Calculated properties

Within r2SCAN + SOC, UThRb$_{2}$N$_{4}$ (space group P2/m, No. 10) is found to have a valence spin splitting of 0.00 meV, a valence spin splitting coefficient α of 0.00 eV Å, a conduction spin splitting of 0.00 meV and a conduction spin splitting coefficient α of 0.00 eV Å. Co$_{2}$ZnNaF$_{8}$ (space group Cmmm, No. 65) was studied in r2SCAN+U, where its largest spin moment within a sphere equals 2.90 μB. AlWO$_{4}$ (space group C2/m, No. 12) ((100) biaxial strain, ε$_{∥}$ = +3%, ε$_{⊥}$ = 0) was studied in r²SCAN (remark: doubtful), where its mean electron mass equals 2.44 electron masses. Ba2Sn3Sb (space group Fmmm) was studied in r²SCAN, where its interband ε2 (0.5 eV) equals 32, its interband ε2 (0.75 eV) equals 40, its interband ε2 (1 eV) equals 24, its interband ε2 (1.25 eV) equals 17, its interband ε2 (1.5 eV) equals 14 and its interband ε2 (2 eV) equals 15. Within r2SCAN+U, Ag6MgMo10O33 (space group P1) is found to have an electron mass (at 15° from c) of 12 m_e, an electron mass (at 14° from the normal to the bc plane) of 20 m_e and an electron mass (at 10° from the normal to the ac plane) of 44 m_e. Within HSE06, V$_{3}$CeBa$_{4}$O$_{12}$ (space group Im$\bar{3}$m, No. 229) is found to have a computed band gap of 2.35 eV. RhNbGe (space group Pnma, No. 62) was studied in r²SCAN, where its energy of formation equals -0.67 eV per atom. Zn$_{2}$Pd$_{3}$NiCa$_{4}$ (space group C2, No. 5) was studied in PBEsol (remark: without LO-TO splitting), where its top optical phonon equals 220 cm⁻¹.